Calculated properties

Sr2InSbP (P21/m) by r2SCAN+rVV10 => 4d-projected local density of states at the Fermi level per eV per strontium atom 0.28, 5s-projected local density of states at the Fermi level per eV per indium atom 0.15, 5p-projected local density of states at the Fermi level per eV per indium atom 0.52, 5s-projected local density of states at the Fermi level per eV per antimony atom 0.016, 5p-projected local density of states at the Fermi level per eV per antimony atom 0.44, 3p-projected local density of states at the Fermi level per eV per phosphorus atom 0.25
orthorhombic TiV2Sb (#40) by r2SCAN => 3d-projected local density of states at the Fermi level per eV per titanium atom 1.23, 3d-projected local density of states at the Fermi level per eV per vanadium atom 1.30, 5s-projected local density of states at the Fermi level per eV per antimony atom 0.010, 5p-projected local density of states at the Fermi level per eV per antimony atom 0.096
orthorhombic CaBi2 (#63) by r2SCAN+rVV10 => 3d-projected local density of states at the Fermi level per eV per calcium atom 0.14, 6s-projected local density of states at the Fermi level per eV per bismuth atom 0.023, 6p-projected local density of states at the Fermi level per eV per bismuth atom 0.32
trigonal ordered Sr0.5Ca0.5PdAs (#164) by r2SCAN => 4d-projected local density of states at the Fermi level per eV per strontium atom 0.33, 3d-projected local density of states at the Fermi level per eV per calcium atom 0.31, 4d-projected local density of states at the Fermi level per eV per palladium atom 0.64, 4s-projected local density of states at the Fermi level per eV per arsenic atom 0.020, 4p-projected local density of states at the Fermi level per eV per arsenic atom 0.97
Pt2NbGa (P63/mmc) by r2SCAN => 5d-projected local density of states at the Fermi level per eV per platinum atom 0.43, 4d-projected local density of states at the Fermi level per eV per niobium atom 1.30, 4s-projected local density of states at the Fermi level per eV per gallium atom 0.046, 4p-projected local density of states at the Fermi level per eV per gallium atom 0.31
monoclinic Sc4RhBi (#11) by r2SCAN => 3d-projected local density of states at the Fermi level per eV per scandium atom 0.75, 4d-projected local density of states at the Fermi level per eV per rhodium atom 0.21, 6s-projected local density of states at the Fermi level per eV per bismuth atom 0.015, 6p-projected local density of states at the Fermi level per eV per bismuth atom 0.098
Hf2MnPd9 (P4/mmm) by r2SCAN => 5d-projected local density of states at the Fermi level per eV per hafnium atom 0.26, 3d-projected local density of states at the Fermi level per eV per manganese atom 0.17, 4d-projected local density of states at the Fermi level per eV per palladium atom 0.21
Y4SiI5 (C2/m) by r2SCAN+rVV10 => 4d-projected local density of states at the Fermi level per eV per yttrium atom 0.74, 3p-projected local density of states at the Fermi level per eV per silicon atom 0.043, 5p-projected local density of states at the Fermi level per eV per iodine atom 0.040
cubic YScCuGa (#216) by r2SCAN => 4d-projected local density of states at the Fermi level per eV per yttrium atom 0.79, 3d-projected local density of states at the Fermi level per eV per scandium atom 1.02, 3d-projected local density of states at the Fermi level per eV per copper atom 0.12, 4s-projected local density of states at the Fermi level per eV per gallium atom 0.016, 4p-projected local density of states at the Fermi level per eV per gallium atom 0.14
orthorhombic La2Pd3Si (#69) by r2SCAN => 5d-projected local density of states at the Fermi level per eV per lanthanum atom 0.60, 4f-projected local density of states at the Fermi level per eV per lanthanum atom 0.091, 4d-projected local density of states at the Fermi level per eV per palladium atom 0.29, 3p-projected local density of states at the Fermi level per eV per silicon atom 1.15
monoclinic V2NiSi2 (#12) by r2SCAN => 3d-projected local density of states at the Fermi level per eV per vanadium atom 0.54, 3d-projected local density of states at the Fermi level per eV per nickel atom 0.17, 3p-projected local density of states at the Fermi level per eV per silicon atom 0.051
tetragonal VGe2 (#140) by r2SCAN => 3d-projected local density of states at the Fermi level per eV per vanadium atom 0.90, 4s-projected local density of states at the Fermi level per eV per germanium atom 0.033, 4p-projected local density of states at the Fermi level per eV per germanium atom 0.27
hexagonal Mg2AgAl3 (#194) by r2SCAN => 4d-projected local density of states at the Fermi level per eV per silver atom 0.079, 3p-projected local density of states at the Fermi level per eV per aluminum atom 0.29
Ta5CrMn4 (P4/mmm) by r2SCAN => 5d-projected local density of states at the Fermi level per eV per tantalum atom 0.16, 3d-projected local density of states at the Fermi level per eV per chromium atom 0.69, 3d-projected local density of states at the Fermi level per eV per manganese atom 0.27
Au3GaAl (Pmmn) by r2SCAN => 5d-projected local density of states at the Fermi level per eV per gold atom 0.072, 4s-projected local density of states at the Fermi level per eV per gallium atom 0.091, 4p-projected local density of states at the Fermi level per eV per gallium atom 0.34, 3p-projected local density of states at the Fermi level per eV per aluminum atom 0.26
orthorhombic ordered YIn0.25Ga0.75 (#25) by r2SCAN => 4d-projected local density of states at the Fermi level per eV per yttrium atom 0.78, 5s-projected local density of states at the Fermi level per eV per indium atom 0.009, 5p-projected local density of states at the Fermi level per eV per indium atom 0.29, 4s-projected local density of states at the Fermi level per eV per gallium atom 0.007, 4p-projected local density of states at the Fermi level per eV per gallium atom 0.25